DFT results

We ran vdW-DF3-opt2 on ZrAuCl6 [P-1] and found that its unit cell volume is 198.4 Å³ and its number of atoms in the cell is 8.

When Cu1 Ir2 Rh2 [Cm, monoclinic] is calculated with hybrid DFT (HSE06), the volume of the unit cell (Z = 2) is 133.8 Å³ and the volume per atom is 13.38 Å³.

We ran DFT (r2SCAN) on Li1 Sc1 Si2 [Pnma, orthorhombic] and found that its cell volume V is 267.5 Å³ and its number of formula units Z is 4.

When CaNi3ZnAl [P2/m] is calculated with HSE12s+SOC, the cell volume V (Z = 1) is 89.71 Å³.

We ran DFT (PBEsol) on Al2 Ga1 Mo1 Sc2 [C2/m, monoclinic] and found that its unit cell volume is 209.9 Å³, its number of atoms in the cell is 12 and its volume per atom is 17.49 Å³.

We ran DFT (r2SCAN) on Au1 O2 Sc1 [R-3m, rhombohedral] and found that its unit cell volume (hexagonal axes) is 166.8 Å³ and its number of atoms in the cell is 12.

We ran PET-MAD-S 1.6 (machine-learned potential) on AuAlSSe [I212121] and found that its volume of the unit cell is 357.5 Å³ and its number of atoms in the cell is 16.

We ran PET-OMat-S (machine-learned potential) on Hf2Si (dihafnium silicide) [I4/mcm, tetragonal] and found that its cell volume V (12 atoms) is 224.5 Å³.

We ran DFT (r2SCAN) on KVO3·H2O [P21, monoclinic] and found that its conventional cell volume (Z = 2) is 204.3 Å³.

We ran DFT (r2SCAN) on Mo2 Nb1 W1 [P4/mmm, tetragonal] and found that its volume of the conventional unit cell (Z = 1) is 64.95 Å³ and its volume per atom is 16.24 Å³.

When Hf2FePdSb2 [I-42d] is calculated with DFT (PBEsol), the cell volume is 464.6 Å³, the number of formula units Z is 4 and the volume per atom is 19.36 Å³.

When Mn1 P1 V1 [P-62m, hexagonal] is calculated with DFT (r2SCAN), the unit-cell volume is 108.5 Å³, the number of atoms in the cell is 9 and the volume per atom is 12.05 Å³.

We ran LAK on Ca1 Si1 Sr1 [Pnma, orthorhombic] and found that its cell volume is 363.2 Å³, its number of formula units Z is 4 and its volume per atom is 30.27 Å³.

When Ba3 Ir2 O9 Sc1 [P-3m1, trigonal] is calculated with DFT (r2SCAN), the unit cell volume is 200.1 Å³ and the number of formula units Z is 1.

When C1 N1 Nb1 W1 [Pmm2, orthorhombic] is calculated with DFT (PBEsol), the unit cell volume (4 atoms) is 41.97 Å³ and the volume per atom is 10.49 Å³.

When Ag1 Al1 Cu1 Ni1 [Pmmm, orthorhombic] is calculated with PET-OMat-S (machine-learned potential), the unit-cell volume is 53.84 Å³, the number of atoms in the cell is 4 and the volume per atom is 13.46 Å³.

When SnGe [F-43m] is calculated with DFT (r2SCAN), the unit cell volume is 230.2 Å³ and the number of formula units Z is 4.

We ran rVV10 on Nb1 S3 Te1 Ti1 [P3m1, trigonal] and found that its unit cell volume is 130.6 Å³ and its number of formula units Z is 1.

We ran SevenNet-0 (machine-learned potential) on Cu4 In1 Pd1 [F-43m, cubic] and found that its cell volume V is 334.4 Å³ and its number of atoms in the cell is 24.

We ran PET-OMat-S (machine-learned potential) on ordered In0.5Al0.5P0.75As0.25 [Fmm2, orthorhombic] and found that its cell volume V (32 atoms) is 771.1 Å³.

We ran DFT (PBE) on Li2 Sc1 [P6/mmm, hexagonal] and found that its unit cell volume is 63.90 Å³ and its number of atoms in the cell is 3.

We ran MACE-MPA-0 (machine-learned potential) on HgCd3S3Se [R3m] and found that its conventional cell volume (hexagonal axes, 24 atoms) is 659.0 Å³.

When Co1 Fe1 Te2 [Imm2, orthorhombic] is calculated with DFT (PBEsol), the volume of the conventional unit cell (16 atoms) is 273.7 Å³.

When F3 Pb1 Tl1 [P4/nmm, tetragonal] is calculated with r²SCAN+rVV10, the unit cell volume is 188.6 Å³ and the number of formula units Z is 2.

When O6 Sr2 Ti1 Zr1 [Pmm2, orthorhombic] is calculated with SevenNet-l3i5 (machine-learned potential), the volume of the conventional unit cell is 137.9 Å³ and the number of formula units Z is 1.

When Cs3 Fr1 H4 O4 [Cm, monoclinic] is calculated with DFT (PBEsol), the unit cell volume is 427.4 Å³, the number of atoms in the cell is 24 and the volume per atom is 17.81 Å³.

We ran AM05 on YHfZr2 [Pmm2] and found that its unit-cell volume (4 atoms) is 95.83 Å³ and its volume per atom is 23.96 Å³.

We ran SOGGA on Be1 Li2 Sb2 Zn1 [P-4m2, tetragonal] and found that its volume of the conventional unit cell is 114.8 Å³, its number of atoms in the cell is 6 and its volume per atom is 19.13 Å³.

When Cu7 W1 [Fm-3m, cubic] is calculated with optB88-vdW, the unit cell volume is 401.5 Å³ and the number of formula units Z is 4.

When In8 Se1 [I4/mmm, tetragonal] is calculated with DFT (PBEsol), the unit-cell volume (Z = 2) is 457.5 Å³ and the volume per atom is 25.42 Å³.

We ran DFT (r2SCAN) on Cd1 Mg1 O2 [R-3m, rhombohedral] and found that its volume of the unit cell (hexagonal axes) is 134.5 Å³ and its number of formula units Z is 3.

We ran DFT (r2SCAN) on Be2 Lu1 Si2 [I4/mmm, tetragonal] and found that its unit cell volume (Z = 2) is 141.6 Å³.